{"formula": "Mg14NiSn", "sg": "P-6m2", "case": "neutral C_i, 32-site supercell", "xc": "DFT-LDA", "remark": "doubtful: the cells may differ in a second way, such as a distortion that only some of them made, so their differences needn't come from the stated change", "near-Fermi-level density of states (DOS, window half-width ≈ 0.4 eV) [states/eV per atom]": 0.343}
{"formula": "BaSrAu2P2", "sg": "I-4m2", "case": "(1,1) superlattice", "xc": "DFT (r2SCAN)", "near-Fermi-level density of states (DOS, window half-width ≈ 0.4 eV) [states/eV per atom]": 0.219}
{"formula": "Ni3Cu2Ga", "sg": "P2/m", "xc": "WC", "near-Fermi-level density of states (DOS, window half-width ≈ 0.4 eV) [states/eV per atom]": 0.717}
{"formula": "Co4AlInGaGe", "sg": "Pmm2", "xc": "hybrid DFT (HSE06)", "near-Fermi-level density of states (DOS, window half-width ≈ 0.4 eV) [states/eV per atom]": 0.327, "spin polarization near the Fermi level [%]": -26.45, "largest atomic spin magnetic moment [μ_B]": 1.338}